Simulation summary

crystal & space group & functional & maximum thickness-shear electromechanical coupling coefficient k² [%] & maximum effective transverse piezoelectric coefficient e31,f [C/m²] & max. energy harvesting FoM [GPa] \\
\hline
GaP3O9 & Cc & r2SCAN & 0.4 & 0.13 & 0.33 \\